Computed values

- Tb12Re5C15 (P-62m, #189): DFT (r2SCAN) reflectance (450 nm) 42 %, reflectance (550 nm) 42 %, reflectance (633 nm) 42 %, reflectance (650 nm) 41 %
- Pd6Ge2Sb (P-62m, #189): DFT (r2SCAN) mean Bader charge (Pd) -0.23 e, mean Bader charge (Ge) 0.41 e, mean Bader charge (Sb) 0.55 e
- CrGeON (Pmc21): DFT (r2SCAN) elastic constant (C44) 92.8 GPa, elastic constant (C55) 17.4 GPa, elastic constant (C66) 41.0 GPa
- Sc2CrCo3 (P63/mmc, #194): DFT (r2SCAN) bulk modulus 111 GPa
- SrZn2Sb2 (P-3m1), electrons: HSE06 with spin–orbit coupling Seebeck coefficient at 600 K (doping 1e+18 per cm³) -123 μV/K, Seebeck coefficient at 600 K (doping 1e+19 per cm³) -203 μV/K, Seebeck coefficient at 600 K (doping 1e+20 per cm³) -86 μV/K
- Hf6InBi (Pm-3, #200): PET-MAD-S 1.6 (machine-learned potential) longitudinal speed of sound in a polycrystal 3.495 km/s, transverse speed of sound in a polycrystal 1.831 km/s, elastic Debye temperature 217.5 K
- elpasolite Cs2NaLaBr6 (Fm-3m): r2SCAN+rVV10 bulk modulus 19 GPa
- La2Rh4GeSb3 (P-4m2, #115): DFT (r2SCAN) elastic constant (C11) 188 GPa, elastic constant (C12) 76.6 GPa, elastic constant (C13) 108 GPa, elastic constant (C33) 189 GPa, elastic constant (C44) 50.1 GPa, elastic constant (C66) 27.0 GPa